Calculated properties

At the HSE06 level, guyanaite (chromium(III) oxyhydroxide) [Pmn21, #31] shows a calculated band-gap energy of 4.35 eV. Experimentally, CrO(OH) (phase not stated) has an optical gap of 3.0 eV (n-type inner layer of passive film on Cr, pH 8.5 buffer, photocurrent spectroscopy). According to r2SCAN, B3 zinc monoxide has a frequency of the most intense IR-active phonon of 390 cm-1, an IR intensity of the most intense mode of 1015 km/mol, an infrared intensity sum of 1015 km/mol and a maximum polar LO phonon wavenumber of 559 cm-1. Measurements on ZnO (wurtzite, P63mc) find a zone-centre LO phonon of 590 cm⁻¹ (single crystal, 298 K, E1, Raman scattering). According to r2SCAN, the barium platinum iridium nitride Ba2PtIrN2 [Pmmm, #47] has a mean imaginary dielectric constant ε₂ due to interband transitions at wavelengths of 800 to 2500 nm of 10. According to r2SCAN, the Te_At defect in K2LaO6At [Fm-3m, #225] (1/4 substitution) has a net spin magnetization integrated over the cell of 1 Bohr magnetons and a maximum spin magnetic moment on a single atom of 0.128 Bohr magnetons. According to r2SCAN with HSE06 band edges, the V_Se defect in copper gallium aluminum selenide Cu3GaAl2Se6 [C2, #5] (4c position, (x, y, z) = (0.08, 0.12, 0.17)) has a luminescence band width at 300 K for capture of a hole by the defect with charge -1 of 0.22 eV. At the r2SCAN shifted to the HSE06 gap level, the iron arsenide FeAs4 [C2/c, #15] shows a RI at 589 nm (vibration direction 13° from a) of 4.89, an index of refraction for b-polarized light (589 nm) of 4.90 and a n (λ = 589 nm, E at 15° to c) of 4.96. According to r2SCAN+rVV10 with HSE06 band edges, AuSn4(001) on As2Se3(010) (remark: this method failed a lab check: a barrier's change between two metals on one substrate) has an electron injection barrier of 0.859 eV and a hole injection barrier of 1.11 eV. According to r2SCAN+rVV10, the rubidium neodymium terbium selenide Rb3NdTb2Se6 [C2/m, #12] has a CBM effective mass of 0.52 m0. At the r2SCAN level, the cerium titanium rhenium nitride Ce2TiReN6 [P21/c, #14] shows a Ti-site V_zz of -1.48 ×10²¹ V/m², a (V_xx − V_yy)/V_zz at the Ti site of 0.59, a magnitude of e²qQ/h at the Ti site of 8.84 MHz, a highest nuclear quadrupole resonance frequency of titanium of 1.83 MHz, a Re-site V_zz of -8.71 ×10²¹ V/m² and a (V_xx − V_yy)/V_zz at the Re site of 0.24. At the r2SCAN with HSE06 band edges level, the V_Ba defect in BaSr2MgSi2O8 [P-3m1, #164] (under the most favorable growth conditions for the defect) (remark: further charges may be stable) shows a defect formation energy at mid-gap of 0.18 eV. According to BEEF-vdW, the yttrium tantalum sulfide YTaS4 [P2/m, #10] has an E_form of -1.42 eV/atom. At the r2SCAN level, the titanium nickel phosphide Ti2Ni3P3 [Pnma, #62] shows a bulk modulus K of 186 GPa. According to HSE06, the lithium samarium germanide LiSmGe [P-62m, #189] has a σ_a/τ (undoped, 300 K) of 2.2 ×10¹⁸ per Ω m s, a σ_a/τ (undoped, 600 K) of 4.3 ×10¹⁸ per Ω m s, a σ_a/τ (undoped, 900 K) of 6.4 ×10¹⁸ per Ω m s, a ratio of c-axis electrical conductivity to relaxation time at 300 K without doping of 14 ×10¹⁸ per Ω m s, a ratio of c-axis electrical conductivity to relaxation time at 600 K without doping of 26 ×10¹⁸ per Ω m s and a ratio of c-axis electrical conductivity to relaxation time at 900 K without doping of 38 ×10¹⁸ per Ω m s. At the r2SCAN level, the Sc-Pd-Sn compound Sc2PdSn [P21/m, #11] shows a real relative permittivity (n² − k²) at 633 nm of -2.0 and an optical dielectric constant (imaginary part, 633 nm) of 18. At the r2SCAN + SOC level, Hf3Co8Au [P3m1] shows a theoretical maximum energy product of 113 kJ/m³ and a spin magnetization μ₀M of 0.75 T. According to r2SCAN, the rhodium platinum silicide RhPt3Si4 [Pm, #6] has a second-order elastic constant C11 of 335 GPa, a second-order elastic constant C12 of 151 GPa, a second-order elastic constant C13 of 120 GPa, a second-order elastic constant C22 of 272 GPa, a second-order elastic constant C23 of 165 GPa and a second-order elastic constant C33 of 329 GPa. At the HSE06 level, C17H17NO3 [P21/m, #11] shows a calculated minimum vertical gap between the valence and conduction bands of 2.90 eV and a calculated band gap with SOC of 2.90 eV. At the r2SCAN+rVV10 level, the (102) facet of silver zinc gallium telluride AgZn2GaTe4 [I-42m, #121] shows a surface IP of 5.32 eV. At the r2SCAN level, the Ir-Zn compound Ir3Zn8 [C2/m, #12] shows a color coordinate L* of 75, a CIELAB a* of 0.00, a CIELAB b* of 7 and a metric chroma C*_ab of 7. At the r2SCAN+rVV10 level, the Ba-Pd-Pt-Bi compound Ba2PdPtBi4 [Amm2, #38] shows an average Ba Bader charge of 1.29 e, an average Pd Bader charge of -0.67 e, an average Pt Bader charge of -1.01 e and an average Bi Bader charge of -0.23 e. According to r2SCAN, the lithium actinium platinum silicide LiAc2Pt4Si3 [P-4m2, #115] has an Ac-6d N(E_F) per eV per Ac atom of 0.68, an Ac-5f N(E_F) per eV per Ac atom of 0.11, a Pt-5d N(E_F) per eV per Pt atom of 0.31 and a Si-3p N(E_F) per eV per Si atom of 0.45. At the r2SCAN level, the thulium yttrium nitride TmY2N3 [P-3m1, #164] shows an atomic volume of 14.3 A^3/atom. At the r2SCAN level, the calcium cobalt germanide CaCoGe2 [Cmcm, #63] shows a second-order elastic constant C44 of 44.9 GPa, a second-order elastic constant C55 of 23.7 GPa and a second-order elastic constant C66 of 19.1 GPa. According to r2SCAN, the (001) facet of barium nickel oxide Ba2NiO4 [I4/mmm, #139] (BaO-terminated, with NiO2 beneath) has a γ_surf of 0.34 J/m2. According to LDA, the (11-20) surface of Sc2InSe [R-3m] (5.4 Å film) has a calculated band-gap energy of 0.00 eV. At the r2SCAN level, LaTiAsO2 [Cmcm, #63] shows a second-order elastic constant C11 of 201 GPa, a second-order elastic constant C12 of 81.3 GPa, a second-order elastic constant C13 of 104 GPa, a second-order elastic constant C22 of 270 GPa, a second-order elastic constant C23 of 74.2 GPa and a second-order elastic constant C33 of 203 GPa. At the r2SCAN+rVV10 with HSE06 band edges level, the V_Cd defect in magnesium cadmium telluride MgCd4Te5 [I-4m2, #119] (Wyckoff position 4e at (0, 0, 0.2)) (remark: further charges may be stable) shows a zero-phonon energy for electron capture at a centre of charge -1 of 1.16 eV, a Franck–Condon shift for electron capture at charge -1 of 0.34 eV, an average phonon energy ⟨ħω⟩ for electron trapping at a defect of charge -1 of 10 meV, a lower-bound Huang-Rhys factor for capture of an electron by the defect with charge -1 of 32.7, a classical energy barrier to non-radiative electron capture by the defect in charge state -1 of 0.48 eV and a peak emission energy E_em for electron capture at charge -1 (if radiative) of 0.81 eV. At the r2SCAN level, Hf2CSb [P63/mmc, #194] shows a DOS within ~0.2 eV of E_F of 0.442 states/eV per atom. At the r2SCAN level, the magnesium platinum germanide Mg2Pt9Ge [P4/mmm, #123] shows a real relative permittivity (n² − k²) at 633 nm of 3.0 and an optical dielectric constant (imaginary part, 633 nm) of 36. At the r2SCAN+D3(BJ)-ATM+SOC level, Sc6P3TeSe2 [C2/m, #12] shows an E_form of -1.79 eV/atom. At the PBEsol level, MgCdZn2S4 [I-42m] (-0.75% uniaxial strain along [110]) shows a lowest ω_opt(Γ) (< 0 if imaginary) of 73.10 cm-1, a relative permittivity ε_r (electronic contribution, averaged over directions) of 5.591 and a static refractive index n(0) averaged over directions of 2.365. According to HSE06, Ag2CuIn2 [I4mm] has a calculated band-gap energy of 0.00 eV.